Computed values

Task: estimate the r2SCAN meta-GGA result for MgZn2-type GdRu2.
Answer: reflectance at a wavelength of 450 nm 59 %, reflectance at a wavelength of 550 nm 64 %, reflectance at a wavelength of 633 nm 63 % and reflectance at a wavelength of 650 nm 63 %

Q: What does r2SCAN meta-GGA give for intermetallic CaCu3Al2 (Pnma, no. 62)?
A: The modulus of rigidity (G) is 40 GPa and the Young's modulus of elasticity is 103 GPa.

Q: What does r2SCAN meta-GGA give for Ga5N3As2 (R3m, no. 160) (on the lattice of Ga5N3P2)?
A: The average distance from each atom to its closest neighbor is 2.039 Å and the ⟨d⟩ from the As site to its 4 NNs is 2.296 Å.

Q: What does TM give for NiAl5 (I4/mcm)?
A: The volume per atom is 15.2 Å³ per atom.

Task: estimate the r2SCAN meta-GGA result for manganese palladium arsenide (MnPd8As2) (Cm, no. 8).
Answer: ΔH_f -0.35 eV/atom

Q: What does RPBE give for the (010) surface of La2Al3Si (Pmm2)?
A: The ΔE_ads(CO) at the RPBE level is -2.17 eV.

Q: What does r2SCAN meta-GGA give for TiAu4In (Pmmm)?
A: The ω_p is 4.27 eV, the root mean square (RMS) electron velocity on the Fermi surface is 5.30 ×10⁵ m/s, the bulk resistivity × electron mean free path is 16.4 ×10⁻¹⁶ Ω m², the minimum plasma frequency is 2.76 eV, the maximum Drude plasma frequency is 4.90 eV and the ρ × λ (best axis) is 12.6 ×10⁻¹⁶ Ω m².

Q: What does r2SCAN meta-GGA give for the 189Os Mössbauer effect in intermetallic Er3Os (Pnma, no. 62)?
A: The osmium isomer shift δ_IS (rel. to Ir-189 source) is -2.32 mm/s.

Q: What does r2SCAN+U give for BaFeSi4O10 (P21212) (at 300 K)?
A: The C_V/V is 1.92 MJ/(m³ K).

Task: estimate the r2SCAN+U and HSE06 result for nickel aluminum sulfide (NiAlS2) (I2_12_12_1, no. 24).
Answer: maximum longitudinal piezoelectric stress coefficient 0.23 C/m2, piezoelectric coefficient d_33 maximized over crystal orientation 3.3 pC/N, maximum shear piezoelectric response d_shear 4.8 pC/N, hydrostatic piezoelectric strain coefficient (magnitude) 1.0 pC/N, largest longitudinal piezoelectric voltage constant 48.6 mV m/N and largest electromechanical coupling k_t² 0.5 %

Task: estimate the r2SCAN with HSE06 band edges result for Sr_Sc in strontium scandium aluminum oxide (Sr6Sc2Al4O15) (C2, no. 5).
Answer: zero-phonon line (ZPL) for electron capture at q = 0 4.34 eV, relaxation energy for electron capture in charge state 0 1.53 eV, mean phonon energy E_ph for capture of an electron by the 0 charge state 58 meV, lower bound on the Huang–Rhys factor S for electron capture in charge state 0 26.4, classical CC-diagram barrier to nonradiative electron trapping by a defect of charge 0 1.28 eV and E_em (radiative e⁻ capture, initial charge 0) 2.80 eV

Q: What does PBEsol + SOC give for LaPtGa6 (P4/mmm)?
A: The EPC constant λ is 0.44, the relative contribution of the three lowest phonon branches to λ is 26 %, the superconducting T_c is 0.38 K, the T_c^aniso is 0.40 K, the McMillan superconducting critical temperature is 0.47 K and the Allen-Dynes superconducting critical temperature is 0.47 K.